Computed values

Be (101̄0) in P6₃/mmc, Be-terminated, with Be beneath | DFT (r2SCAN) | specific surface energy 1.97 J/m² [lab value: Be (hcp, P63/mmc): mean surface energy 1 J/m²]
Ce5Tl3 in I4/mcm, (101) surface, ending in Ce over Tl | DFT (r2SCAN) | specific surface energy 0.83 J/m²
Pd₂Ni₂AgIn₅ (112̄0) in P3m1, 8.8 Å slab | optPBE-vdW (remark: doubtful: it includes the strain energy of another functional's geometry) | specific surface energy 0.89 J/m²
Dy₂Cu₁₂Ga₅ (112̄0) in R3̄m | DFT (r2SCAN) | specific surface energy 1.33 J/m²
AlCrO3 in R32, (0001) surface | DFT (r2SCAN) | specific surface energy 1.78 J/m²
Th₂N₂Te (001) in I4/mmm | r2SCAN+rVV10 | specific surface energy 0.92 J/m²
Ta (211) in Im3̄m, terminated by half a plane of Ta, with Ta beneath | DFT (r2SCAN) | specific surface energy 2.86 J/m² [lab value: Ta (bcc, Im-3m): mean surface energy 2.9 J/m² (value for 0 K)]
MgAl₂O₄ spinel (100) in Fd3̄m | DFT (r2SCAN) (remark: may be polar) | specific surface energy 2.47 J/m² [lab value: MgAl2O4 (spinel, Fd-3m): mean surface energy 1.8 J/m² (surface enthalpy, average over faces, derived indirectly, oxide melt solution calorimetry)]
InSn₃Bi (010) in P2₁/m, 8.0 Å slab | DFT (r2SCAN) (remark: doubtful: it includes the strain energy of another functional's geometry) | specific surface energy 0.22 J/m²
CaSiTeO₆ (101̄2) in P3̄1c | DFT (r2SCAN) | specific surface energy 1.10 J/m²
PtRuP₈F₂₄ (0001) in R3m | r2SCAN+rVV10 | specific surface energy 0.14 J/m²
Ba2Nb2O7 in Imma, (001) surface | r2SCAN+rVV10 | specific surface energy 1.42 J/m²